Computed values

Calculations on CaFeOS (P21) with PBEsol yield a total magnetic moment of 0.00 μB/formula unit. With r2SCAN+U, we obtain for Sr2MnSbO6 (I4/m) a magnetic moment per formula unit of 4.0 μB. With r2SCAN+rVV10, we obtain for NaIn2Bi (I4/mmm) a total spin moment per formula unit of 0.00 μB. Calculations on stannite Cu2MnSnS4 (I-42m) with PBEsol (remark: other calculations of this phase find no net moment) yield a net magnetic moment of 4.81 μB/formula unit. Calculations on CsCoCl3 (P63/mmc) with r²SCAN (remark: other calculations of this phase find no net moment) yield a magnetic moment of 3.0 μB per formula unit. Calculations on delafossite CuRhO2 with PBEsol yield a total spin moment of 0.00 μB per formula unit. Calculations on BeS3 (I-43m) with HSE06 yield a magnetic moment of 0.00 μB per formula unit. Calculations on CuGe2O5 (I4/mcm) with r²SCAN yield a net magnetic moment of 0.00 μB/formula unit. Calculations on BaRh4Al2As2 (I4/mmm) with r²SCAN yield a magnetic moment of 0.00 μB/formula unit. Calculations on Mn2AlB2 MAB phase (Cmmm) with PBE (remark: other calculations of this phase find no net moment) yield a net magnetic moment of 0.56 μB/formula unit. With r²SCAN, we obtain for CoPt3Si8 (Pm-3m) a M_tot of 0.00 μB per formula unit. With r²SCAN, we obtain for LaPdHg (P-62m) a magnetic moment of 0.00 μB/formula unit. Calculations on Al5Te4Se4 (F-43m) with r²SCAN yield a total magnetic moment of 0.00 μB per formula unit. Calculations on Sc4Bi2O (I4/mmm) with r2SCAN+rVV10 yield a magnetic moment of 0.00 μB/formula unit. With r²SCAN, we obtain for Ba2Al6SnTe12 (C2) a magnetic moment of 0.00 μB/formula unit. With LDA, we obtain for CaInVF6 (P312) a magnetic moment per formula unit of 2.00 μB. With r²SCAN, we obtain for NbV2C (Cmcm) a total magnetic moment of 0.00 μB/formula unit. With r²SCAN, we obtain for CuGaSnS4 (I-4) a magnetic moment of 0.00 μB per formula unit. Calculations on Li2MgS2 (P63mc) with r2SCANh yield a net magnetic moment of 0.00 μB/formula unit. Calculations on La5As4Br (I4/m) with r2SCAN+rVV10 yield a total spin moment of 0.00 μB/formula unit. With r2SCAN+rVV10, we obtain for Mn5Co3 (Cmmm) a net moment of 13.99 μB/formula unit. Calculations on K2MoCl4 (I4/mmm) with r2SCAN+rVV10 yield a M_tot of 0.00 μB per formula unit. Calculations on TiGePo (P4/nmm) with r²SCAN yield a total spin moment of 0.00 μB/formula unit. With HSE06, we obtain for Sr3Tm2O6 (R-3c) (remark: 4f moments left out) a total magnetic moment of 0.00 μB per formula unit.